crystal; space group; functional; result
Ba2MgMoO6; Fm-3m; PBEsol; "unit cell volume 521.4 Å³; number of formula units Z 4"
Ti₂CoSb; P2₁/m, No. 11; PBEsol; cell volume V (8 atoms) 132.1 Å³
Y₄Rh₄PbSi₃; I4mm, No. 107; r2SCAN; "unit cell volume 477.9 Å³; number of atoms in the cell 24; volume per atom 19.91 Å³"
RbSbSeTe; R3m, No. 160; PET-OMAD-S (machine-learned potential); volume of the unit cell (hexagonal axes, Z = 3) 398.8 Å³
Al2TiO5; C2/c; r2SCAN; "volume of the conventional unit cell (Z = 20) 1470 Å³; volume per atom 9.190 Å³"
Ni₃TiO₅; Cm, No. 8; r2SCAN+U; "cell volume V 182.5 Å³; number of formula units Z 2; volume per atom 10.14 Å³"
Hf₄ZrTiN₂; C2/m, No. 12; r2SCAN; "unit cell volume 270.2 Å³; number of formula units Z 2; volume per atom 16.89 Å³"
LiAg; R-3m; LDA; volume of the conventional unit cell (hexagonal axes, 6 atoms) 85.80 Å³
Ni₂Cu₄Al; R3m, No. 160; PET-OMat-S (machine-learned potential); "cell volume V (hexagonal axes, 21 atoms) 249.4 Å³; volume per atom 11.88 Å³"
Rb4Fe3GaO8; Cc; r2SCAN+U; "unit cell volume 1059 Å³; number of atoms in the cell 64"
Ag₂AuNpO₆; C2/m, No. 12; r2SCAN; unit-cell volume (20 atoms) 279.6 Å³
CsKTe₃; Cmc2₁, No. 36; HSE06; "unit cell volume 864.8 Å³; number of formula units Z 4"
zinc-blende GaP; -; PBE; "cell volume V 169.9 Å³; number of formula units Z 4"
AlGaMgO₄; R3m, No. 160; PET-MAD-S 1.6 (machine-learned potential); "conventional cell volume (hexagonal axes) 216.0 Å³; number of atoms in the cell 21"
CoAu₅Ga₂Bi₂; P3m1, No. 156; PBEsol; cell volume V (10 atoms) 205.1 Å³
AlB₅N₃P₃; Cm, No. 8; PBE+D3(BJ); "unit cell volume 284.3 Å³; number of atoms in the cell 24; volume per atom 11.85 Å³"
Na₂MgSnBr₆; R3, No. 146; vdW-DF; cell volume V (hexagonal axes, 30 atoms) 964.9 Å³
Au₂InGe₃As; Pmma, No. 51; r2SCAN; "conventional cell volume 318.8 Å³; number of atoms in the cell 14"
Sr8Pt7TiTe8O48; P312; r2SCANh; "cell volume 1012 Å³; number of atoms in the cell 72"
CdHgSSe; P3m1, No. 156; MACE-MPA-0 (machine-learned potential); "volume of the unit cell 114.6 Å³; number of formula units Z 1"
Ta2PdSe6; C2/m; rev-vdW-DF2; "unit-cell volume 399.2 Å³; number of formula units Z 2"
NiAl₂; Immm, No. 71; PBEsol; "cell volume V 78.82 Å³; number of atoms in the cell 6; volume per atom 13.14 Å³"
BaMnPbSb; Imm2, No. 44; MACE-MPA-0 (machine-learned potential); cell volume V (Z = 4) 516.8 Å³
Ti₃TaN; Pm3̄m, No. 221; SG4; "unit-cell volume 70.55 Å³; number of atoms in the cell 5; volume per atom 14.11 Å³"